r²SCAN+rVV10 run on L12 VRh3(110)/bcc Cs(110) junction finished: ideal work of separation (W_sep) = 1.06 J/m2, shortest interatomic distance across the interface = 3.02 Å, junction contact potential = 2.22 eV
r²SCAN+rVV10 run on rock-salt NiO(100)/cubic GaSb(100) junction finished: ideal work of separation (W_sep) = 1.08 J/m2, shortest interatomic distance across the interface = 1.94 Å, interface dipole (ID) = -0.66 eV
r²SCAN+rVV10 run on tetragonal Cu2HgSiTe4(001)/sulvanite-type Cu3TaTe4(100) junction finished: ideal work of separation (W_sep) = 0.79 J/m2, shortest interatomic distance across the interface = 2.57 Å, interface dipole (ID) = 0.43 eV
r²SCAN+rVV10 run on cubic ScAl3(110)/monoclinic PaOBr3(001) junction (remark: this method failed a lab check: work of separation) finished: ideal work of separation (W_sep) = 0.59 J/m2
r²SCAN+rVV10 run on F-43m GaP(111)B on P63/m Si3N4(0001) finished: ideal work of separation (W_sep) = 2.46 J/m2, shortest interatomic distance across the interface = 2.05 Å, interface dipole (ID) = -0.623 eV
r²SCAN+rVV10 run on C15 YPt2(100)/tetragonal HfO2(100) junction (remark: this method failed a lab check: work of separation) finished: ideal work of separation (W_sep) = 2.41 J/m2
r²SCAN+rVV10 run on orthorhombic BeSiN2(100)/tetragonal NbO2(100) junction finished: ideal work of separation (W_sep) = 1.76 J/m2, shortest interatomic distance across the interface = 1.59 Å, interface dipole (ID) = 0.92 eV
r²SCAN+rVV10 run on interface between Na(110) and C49-type TiSi2(111) finished: separation work = 1.20 J/m2, adhesion energy Wad (capped at twice the metal's surface energy) = 0.53 J/m2, contact angle = 0 deg, interlayer distance at the interface = 1.97 Å
r²SCAN+rVV10 run on interface between Mo(110) and RuO2(110) (remark: this method failed its lab check) finished: separation work = 4.15 J/m2, adhesion energy Wad (capped at twice the metal's surface energy) = 4.15 J/m2, contact angle = 77 deg
r²SCAN+rVV10 run on bcc Na(110)/cubic CoGa(110) junction, fit 2 finished: ideal work of separation (W_sep) = 1.46 J/m2, shortest interatomic distance across the interface = 2.84 Å, junction contact potential = -2.01 eV
r²SCAN+rVV10 run on rock-salt LiF(100)/hexagonal CuAlO2(10-10) junction finished: ideal work of separation (W_sep) = 0.592 J/m2, shortest interatomic distance across the interface = 1.86 Å, interface dipole (ID) = -1.77 eV
r²SCAN+rVV10 run on interface between Ta(110) and LiTaO3(10−10) (remark: this method failed a lab check: a work of adhesion's change between two substrates) finished: separation work = 2.23 J/m2, adhesion energy Wad (capped at twice the metal's surface energy) = 2.23 J/m2, contact angle = 103 deg
r²SCAN+rVV10 run on tetragonal LaOCl(001)/tetragonal ThOSe(001) junction finished: ideal work of separation (W_sep) = 0.805 J/m2, shortest interatomic distance across the interface = 3.14 Å, interface dipole (ID) = -0.371 eV
r²SCAN+rVV10 run on layered antiperovskite Na4OI2(001)/cubic InSb(100) junction finished: ideal work of separation (W_sep) = 0.387 J/m2, shortest interatomic distance across the interface = 3.24 Å, interface dipole (ID) = -0.844 eV
r²SCAN+rVV10 run on Cd(0001) on TiB(210) (FeB structure) finished: separation work = 2.03 J/m2, adhesion energy Wad (capped at twice the metal's surface energy) = 0.92 J/m2, contact angle = 0 deg, interlayer distance at the interface = 2.11 Å
r²SCAN+rVV10 run on P63/mmc MoS2(0001) on P-3m1 La2O2Se(0001) finished: ideal work of separation (W_sep) = 0.40 J/m2, shortest interatomic distance across the interface = 2.99 Å, interface dipole (ID) = 0.21 eV